Computed values

crystal	space group	method	result
Ca5TeSe4	I4/m	r2SCAN+rVV10 and r2SCAN	hole Fröhlich coupling constant 1.58; binding energy of the hole polaron 50 meV; m* (hole polaron) 0.83 m_0; average energy of the polar longitudinal-optic modes 31 meV
Se4Te2W3	P-6m2, no. 187	r2SCAN+rVV10 and r2SCAN	hole Fröhlich coupling constant 0.046; binding energy of the hole polaron 1.2 meV; m* (hole polaron) 0.78 m_0